First-principles data

DFT-HSE06 run on LaRh₀.₂₅Sc₀.₇₅O₃ in Pnma, #62, substitutionally disordered alloy finished: calculated Eg (with SOC) = 3.43 eV
DFT-HSE06 run on MgCd₂S₂Te in P3m1, #156, at 6 GPa finished: length of lattice vector a = 4.126 Å, cell parameter along the c axis = 10.22 Å, ρ = 4.861 g/cm3, average nearest-neighbor distance ⟨dNN⟩ = 2.501 Å, shortest center-to-vertex distance in the Te coordination polyhedron = 2.690 Å, longest Te–neighbour distance in the first coordination sphere = 2.693 Å
DFT-r2SCAN run on CdTe (cadmium telluride), Ga–Cl complex (Ga_Cd–Cl_Te) finished: minimum computed energy of the pair at 5.44 Å relative to the pair at its shortest separation (total charge +2) = -0.26 eV
r²SCAN+rVV10 run on CsGd2CuSe3S in Cmcm finished: antiferromagnetic ordering temperature = 10 K, mean-field transition temperature TMF = 15 K, Weiss temperature θW = -19 K, bandwidth of spin-wave excitations = 1.3 meV, fastest spin-wave speed = 0.63 km s⁻¹, lowest spin-wave speed c_min = 0.36 km s⁻¹
WC run on CaNbP (calcium niobium phosphide) in P4/nmm, #129, on the lattice of CaZrP finished: density of states within about 0.2 eV of the Fermi energy = 0.926 states/eV per atom
DD-r²SCANH run on MgO (magnesium oxide) in P4₂/mnm, #136, -0.5% uniaxial strain along [110] finished: calculated smallest valence-to-conduction band gap at the same k-point = 7.022 eV [expt.: unstrained MgO (rock-salt, Fm-3m): band gap = 7.8 eV (approximate)]
r²SCANh run on Zn₂I₅Cl in Pmma, #51 finished: calculated bandgap = 2.1 eV
DFT-HSE06 run on Yb₂Ti(BO₃)₂ in C2/m, #12 finished: magnitude of the largest Ti magnetic moment within atomic spheres = 1.28 Bohr magnetons
DFT-r2SCAN run on Cu3Cr3Te8 in R-3m finished: closest Cu–Te contact distance = 2.55 Å, closest Cr–Te contact distance = 2.71 Å
r²SCAN with HSE06 band edges run on Ba₃As₂P₄O₁₆ in C2/c, #15, O-site vacancy, site 8f at 0.18 0.16 0.46, in the growth that favours it most (remark: further charges may be stable) finished: energy of defect formation with the Fermi level at the gap centre = 2.35 eV
PET-OMat-S (machine-learned potential) run on HgPb4Se4Te in I4mm finished: E_form = -0.4 eV atom⁻¹
DFT-r2SCAN run on AcOsGe₃ (actinium osmium germanide) in Pm3̄n, #223 finished: B0 = 109 GPa
PET-OMAD-S (machine-learned potential) run on BaCa₃Se₄ (barium calcium selenide) in Imma, #74 finished: E_form = -2.0 eV atom⁻¹
r²SCAN+U run on SrVF₅ (strontium vanadium fluoride) in P2₁/c, #14, (001) facet, top layer F, then F and F finished: calculated surface band gap = 1.63 eV
DFT-r2SCAN run on LiMgGe (lithium magnesium germanide) in Pnma, #62, no spin finished: ρ = 3.25 g/cm3, atomization energy per atom = 2.66 eV atom⁻¹, DOS at the Fermi level = 0.247 per eV per atom
DFT-r2SCAN run on AcAl₂ intermetallic in P6/mmm, #191 finished: DOS at EF = 0.53 per eV per atom